According to HSE06 with spin-orbit coupling, monoclinic K₈Sr₄Hg₄BiSb₃As₄ (Pm) has a band gap with spin-orbit coupling in HSE06 of 0.31 eV, a spin splitting at the valence edge in HSE06 of 43 meV, a Rashba coefficient of the valence edge in HSE06 of 1.74 eV Å, a share of Rashba's pattern in the valence edge's spins in HSE06 of 51 %, a share of the valence edge's spins on one axis in HSE06 of 100 % and an overall share of the valence edge's spins on one axis in HSE06 of 97 %.
According to HSE06 with spin-orbit coupling, rhombohedral BiSbAsTe₃SI (R3m) has a band gap with spin-orbit coupling in HSE06 of 0.22 eV, a spin splitting at the valence edge in HSE06 of 187 meV, a linear coefficient of the valence edge's spin splitting in HSE06 of 2.72 eV Å, a share of Rashba's pattern in the valence edge's spins in HSE06 of 100 %, a share of the valence edge's spins on one axis in HSE06 of 50 % and an overall share of the valence edge's spins on one axis in HSE06 of 50 %.